Computed values

[r2SCAN+U] Mg30NiAlO32 (P4/mmm): net magnetic moment μ = 0.02 μB per atom
[DFT (r2SCAN)] Y3Ca3Ge4 (Amm2, #38): mean net atomic charge of Ca from Bader analysis = 1.26 e, mean net atomic charge of Y from Bader analysis = 1.19 e, mean net atomic charge of Ge from Bader analysis = -1.84 e